* amorphous Ta28.57O71.43 (at.%), Si on the O site, mean over sites: DFT-HSE06 (remark: this method missed its lab check; a learned potential made the glass; only 2 of 6 sites gave a value) vertical CTL (+1 → 0) vs. VBM 4.45 eV, vertical (Franck–Condon) +1 → 0 transition level below the CBM 0.52 eV
* amorphous Al2O3, Sn on Al's site, mean over sites: DFT-HSE06 (remark: this method missed its lab check; a learned potential made the glass) vertical CTL (-1 → 0) vs. VBM 1.20 eV, vertical (Franck–Condon) -1 → 0 transition level below the CBM 4.27 eV
* amorphous Si3N4, F on N's site, mean over sites: DFT-HSE06 (remark: this method missed its lab check in oxides; a learned potential made the glass; only 2 of 6 sites gave a value) vertical CTL (+1 → 0) vs. VBM 2.32 eV, vertical (Franck–Condon) +1 → 0 transition level below the CBM 1.86 eV
* amorphous Al25Hf12.5O62.5 (at.%), N interstitial, mean over sites: DFT-HSE06 (remark: this method missed its lab check; a learned potential made the glass) vertical CTL (-3 → -2) vs. VBM 1.31 eV, vertical (Franck–Condon) -3 → -2 transition level below the CBM 4.42 eV
* amorphous Zr18.18Al18.18O63.64 (at.%), vacancy on the O site, mean over sites: DFT-HSE06 (remark: this method missed its lab check; a learned potential made the glass; only 1 of 6 sites gave a value) vertical CTL (-1 → -2) vs. VBM 5.40 eV, vertical (Franck–Condon) -1 → -2 transition level below the CBM -0.42 eV
* amorphous Ge33.33O66.67 (at.%), Si on the Ge site, mean over sites: DFT-HSE06 (remark: this method missed its lab check; a learned potential made the glass; only 2 of 6 sites gave a value) vertical CTL (+1 → 0) vs. VBM 1.62 eV, vertical (Franck–Condon) +1 → 0 transition level below the CBM 3.66 eV
* amorphous Al50N50 (at.%), Zr on the Al site, mean over sites: DFT-HSE06 (remark: this method missed its lab check in oxides; a learned potential made the glass; only 3 of 6 sites gave a value) vertical CTL (-1 → 0) vs. VBM 1.74 eV, vertical (Franck–Condon) -1 → 0 transition level below the CBM 1.76 eV
* amorphous Si33.33O66.67 (at.%), Mn on the Si site, mean over sites: DFT-HSE06 (remark: this method missed its lab check; a learned potential made the glass; HSE06 spreads holes too much in silica; often inside a band) vertical CTL (0 → +1) vs. VBM -0.05 eV, vertical (Franck–Condon) 0 → +1 transition level below the CBM 7.54 eV, vertical CTL (-1 → -2) vs. VBM 7.86 eV, vertical (Franck–Condon) -1 → -2 transition level below the CBM -0.36 eV
* amorphous Al28.57Mg14.29O57.14 (at.%), C on the O site, mean over sites: DFT-HSE06 (remark: this method missed its lab check; a learned potential made the glass; often inside a band) vertical CTL (-1 → -2) vs. VBM 5.44 eV, vertical (Franck–Condon) -1 → -2 transition level below the CBM -0.26 eV
* amorphous Hf18.18Si18.18N18.18O45.45 (at.%), Os on the Hf site, mean over sites: DFT-HSE06 (remark: this method missed its lab check in oxides; a learned potential made the glass; often inside a band) vertical CTL (+1 → +2) vs. VBM -0.01 eV, vertical (Franck–Condon) +1 → +2 transition level below the CBM 4.40 eV